DFT results

r2SCAN run on Zr3HfO8 (P1) finished: unit-cell volume = 140.9 Å³, number of formula units Z = 1
r2SCAN+U+rVV10 run on GaNi2NaO6 (Pmm2) finished: volume of the unit cell = 456.8 Å³, number of atoms in the cell = 40
optB88-vdW run on nickel(II) oxide (P4/nmm) finished: volume of the unit cell = 42.08 Å³, number of formula units Z = 2, volume per atom = 10.52 Å³
vdW-DF-C09 run on AuLaGe (P63mc) finished: volume of the unit cell (Z = 2) = 138.9 Å³
r2SCAN+rVV10 run on AlInHgTe2Se2 (P1) finished: unit cell volume = 211.1 Å³, number of atoms in the cell = 7, volume per atom = 30.16 Å³
PBEsol run on GeSi7C2 (Imm2) finished: unit-cell volume = 310.1 Å³, number of atoms in the cell = 20
r2SCAN+rVV10 run on NbNi4 (I4/m) finished: conventional cell volume = 116.5 Å³, number of formula units Z = 2
r2SCAN run on delta-UGd6O12 finished: unit cell volume (hexagonal axes) = 836.8 Å³, number of atoms in the cell = 57
rev-vdW-DF2 run on Y2SrF8 (C2/m) finished: cell volume = 295.1 Å³, number of formula units Z = 2
HSE06 run on ScNbO8Se2 (P21/c) finished: volume of the conventional unit cell (48 atoms) = 751.2 Å³, volume per atom = 15.65 Å³
PET-OMAD-S (machine-learned potential) run on Be4SiGe (R-3m) finished: unit cell volume (hexagonal axes, 18 atoms) = 223.3 Å³
PBE+D3(BJ) run on NaOH (P21/m) finished: volume of the unit cell (Z = 2) = 59.66 Å³
r2SCAN+U+rVV10 run on molybdenum tetrafluoride (C2/c) finished: cell volume V (80 atoms) = 1050 Å³
PBEsol run on ScB2N3 (C2/m) finished: unit cell volume = 211.4 Å³, number of formula units Z = 4, volume per atom = 8.809 Å³
LDA run on Cu3Ru (I4/mmm) finished: unit cell volume (8 atoms) = 93.43 Å³, volume per atom = 11.68 Å³
PET-MAD-S 1.6 (machine-learned potential) run on Tl2Cu2ZrSe4 (C2/m) finished: unit-cell volume = 425.4 Å³, number of atoms in the cell = 18
PBEsol run on body-centered cubic vanadium finished: unit cell volume = 25.90 Å³, number of atoms in the cell = 2, volume per atom = 12.95 Å³
WC run on HfAuCuIn (F-43m) finished: unit-cell volume (16 atoms) = 279.7 Å³, volume per atom = 17.48 Å³
r2SCANh run on Al2Ga2Sb3As (C2) finished: unit-cell volume = 436.0 Å³, number of atoms in the cell = 16, volume per atom = 27.25 Å³
MACE-MPA-0 (machine-learned potential) run on CuPd2Ta (Fmmm) finished: cell volume = 237.9 Å³, number of formula units Z = 4
PET-OMat-S (machine-learned potential) run on villiaumite (sodium fluoride) finished: unit cell volume (8 atoms) = 103.5 Å³, volume per atom = 12.93 Å³
rMS-RPBEl run on cubic perovskite cesium tantalate finished: conventional cell volume (5 atoms) = 70.87 Å³
PBEsol run on Bi2InLa (P6/mmm) finished: volume of the conventional unit cell = 748.8 Å³, number of atoms in the cell = 24, volume per atom = 31.20 Å³
r2SCAN run on TaTi3N4 (Pm-3m) finished: unit cell volume = 78.40 Å³, number of formula units Z = 1